r²SCAN gives the Mössbauer signal from 237Np nuclei in monoclinic Na₃UNp₂S₆ in C2/m a Np Mössbauer isomer shift with respect to NpAl₂ of 24 mm/s.
HSE06@PBE predicts that monoclinic Ga₆PAs₅ in Cm has a calculated energy band gap of 1.45 eV.
r2SCAN+U+rVV10 gives RbSr3Cu4Cl12 in R32 a size of the Sr NMR quadrupolar coupling C_Q of 12.1 MHz and a highest nuclear quadrupole resonance frequency of strontium of 1.89 MHz.
r²SCAN gives trigonal VWSi₂C₄ in P3m1 (on the lattice of NbWSi2C4) a density of states within about 0.2 eV of the Fermi energy of 0.315 states/eV per atom.
r2SCAN+rVV10 gives monoclinic Y₆Sn₂BiSe₃ in C2/m a 6s orbital population per Bi atom (occupied states) of 1.6, an occupied Bi 6s band center relative to the Fermi level of -11.32 eV, a 6p orbital population per Bi atom (occupied states) of 3.8, an occupied Bi 6p band center relative to the Fermi level of -2.66 eV, a 4p orbital population per Se atom (occupied states) of 4.7 and an occupied Se 4p band center relative to the Fermi level of -4.71 eV.
r²SCAN predicts that triclinic Ca₁₃Zn₂ in P1̄ has a Zn local moment of -0.07 μ_B.
PBEsol+DMFT predicts that tetragonal ordered RhIn₀.₂₅Al₀.₇₅ in P4/mmm (-3% biaxial strain in the (001) plane) has a largest long-lived d-shell local moment in the paramagnetic state of 0.035 μ_B, a largest instantaneous d-shell magnetic moment of 1.118 μ_B and a m*/m_band of 1.073.
r²SCAN predicts that the (001) surface of tetragonal ytterbium nickel borocarbide (YbNi₂B₂C) in I4/mmm (top layer B, then 2 Ni and, on the other side, top layer YbC, then B) has a γ_avg of 2.24 J/m2 and an average of the principal surface stresses (mean of both faces, tension positive) of 0.2 N/m.
MACE-MPA-0 (machine-learned potential) predicts that monoclinic ordered Ba₂Si₀.₅Ge₀.₅Te₂Se₂ in Pm has a lowest ω_opt(Γ) (< 0 if imaginary) of -43.58 1/cm.
r2SCAN+rVV10 gives orthorhombic iodic acid (HIO₃) in P2₁2₁2₁ (at 300 K) a κ_lat of 2.2 W m-1 K-1, an isotope-pure lattice thermal conductivity (LTC) of 2.2 W m-1 K-1, a phonon thermal conductivity for a grain size of 100 nm of 1.9 W m-1 K-1, a thermal diffusivity of the lattice of 0.94 mm²/s and an isochoric heat capacity Cv of 2.31 MJ/(m³ K).
r²SCAN predicts that monoclinic CaAgBiS₃ in P2₁/m has an electron effective mass of 0.41 m₀.
r²SCAN gives rhombohedral Ca₃MgNi₁₄ in R3m a density of electronic states at ε_F of 0.71 per eV per atom.
r²SCAN gives tetragonal Hf₂Cu₃Au in P4mm an avg. Bader charge (Hf) of 1.52 e, an avg. Bader charge (Cu) of -0.61 e and an avg. Bader charge (Au) of -1.21 e.
r²SCAN gives hexagonal titanium diberyllide (TiBe₂) in P6/mmm (no spin) a volume of 11.4 A^3/atom.
r²SCAN gives orthorhombic NiCu in Cmmm an ω_p of 5.68 eV, a v_F,rms of 4.80 ×10⁵ m/s, a resistivity–mean free path product (ρλ) of 7.75 ×10⁻¹⁶ Ω m², a lowest plasma frequency ω_p of 5.22 eV, a maximum plasma frequency of 5.92 eV and a ρ × λ (best axis) of 6.66 ×10⁻¹⁶ Ω m².
HSE06 + SOC gives n-type conduction in tetragonal ordered Mg₂Ge₀.₅Si₀.₅ in P4/mmm a maximum PF/τ at 300 K with a Seebeck coefficient of at least 100 μV/K in magnitude of 3.5 ×10¹⁰ W/(m K² s) and a maximum PF/τ at 600 K with a Seebeck coefficient of at least 100 μV/K in magnitude of 23 ×10¹⁰ W/(m K² s).
r²SCAN gives orthorhombic YAsSe in Pnma a relative change in cell parameter a (%) for a relative volume change of 1% of 0.38, a percentage b-axis strain at 1% volumetric strain of 0.28 and a percent c-axis strain at 1% volumetric strain of 0.34.
Measurements on YbS (Fm-3m) find a formation enthalpy of -97.9 kcal/mol (298 K). revPBE+D3 predicts that NaCl-type ytterbium monosulfide has a formation enthalpy of -2.31 eV per atom.
r2SCAN+rVV10 with HSE06 band edges gives Pnma SrGd2O4(001) on Fdd2 Ag2O3(010) (remark: 4f levels left out) a VBO (SrGd₂O₄ relative to Ag₂O₃) of -0.03 eV and a CBO (SrGd₂O₄ relative to Ag₂O₃) of 3.36 eV.
r2SCAN with HSE06 band edges predicts that interstitial Cu in strontianite (SrCO3) in Pnma (in the growth that favours it most) (remark: further charges may be stable) has a charge-state 0 formation energy (E_F at the VB maximum) of 4.65 eV and a charge-state -1 formation energy (E_F at the VB maximum) of 9.43 eV.
HSE06 + SOC predicts that cubic lithium zinc antimonide (LiZnSb) in F4̄3m has a Seebeck coefficient at zero doping and T = 900 K of 22 μV K⁻¹.
r2SCAN+rVV10 shifted to the HSE06 gap predicts that triclinic C₁₂OBr₁₀ in P1̄ has an index of refraction at 37° to the a-axis for a wavelength of 589 nm of 1.88, a refractive index at 589 nm for light polarized at 37° to b of 1.98 and a principal refractive index at 589 nm (axis inclined 62° to c) of 2.16.
rSCAN gives orthorhombic HfNiGe in Pnma a density of states within about 0.4 eV of the Fermi energy of 0.351 states/eV per atom.
r²SCAN gives monoclinic V₄WMn in P2/m a log-log slope of magnetic moment versus volume of 4.51.
r²SCAN gives tetragonal BaAuGe₃ in I4mm a B_0 of 69 GPa.
r2SCAN+rVV10 gives Ir (111)/rock salt-type MgO (001) (remark: this method failed a lab check: a work of adhesion's change between two substrates) a separation work of 0.87 J/m2, a work of adhesion (lesser of the work of separation and twice the metal surface energy) of 0.87 J/m2 and a Young's contact angle of 135 deg.
r²SCAN gives hexagonal BaCu₂Al in P6₃/mmc (remark: metallic, and in good metals electrons carry most of the heat) an electron thermal conductivity k_e at 300 K (WF law) of 35 W m-1 K-1, a ratio of bulk modulus to shear modulus of 2.42, a longitudinal sound velocity v_L of 3.98 km/s, a transverse sound velocity of 2.06 km/s, an average speed of sound of 2.30 km/s, a Debye temperature of 241 K and a κ_min of 0.56 W m-1 K-1.
r2SCAN + SOC gives holes in Ba3CaNb2O9 in P-3m1 an absolute Seebeck coefficient S(T = 300 K) at doping level N = 1e+18 cm⁻³ of 756 μV K⁻¹, an absolute Seebeck coefficient S(T = 300 K) at doping level N = 1e+19 cm⁻³ of 558 μV K⁻¹, an absolute Seebeck coefficient S(T = 300 K) at doping level N = 1e+20 cm⁻³ of 360 μV K⁻¹ and an absolute Seebeck coefficient S(T = 300 K) at doping level N = 1e+21 cm⁻³ of 170 μV K⁻¹.
r2SCAN+rVV10 predicts that monoclinic rhenium(VI) oxytetrafluoride (ReOF₄) in C2/c has a largest local spin moment inside an integration sphere of 0.34 μ_B and a stabilization energy of the best altermagnetic state over the best competing magnetic state of -0.1 meV per magnetic atom.
r2SCAN+rVV10 predicts that V₂GaC (0001) with a LaS (100) overlayer has an ideal work of separation (W_sep) of 2.12 J/m2, a shortest film–substrate distance of 2.46 Å and a CPD of -2.90 eV.
LDA gives 1T-palladium diselenide (+0.75% shear strain between [0001] and [1-100]) a lowest ω_opt(Γ) (< 0 if imaginary) of 116.1 1/cm.
r²SCAN predicts that CaMg2ZnF8 in Cmmm has an average Ca vibrational frequency ω_av of 254 1/cm, an average Mg vibrational frequency ω_av of 330 1/cm, an average Zn vibrational frequency ω_av of 186 1/cm and an average F vibrational frequency ω_av of 287 1/cm.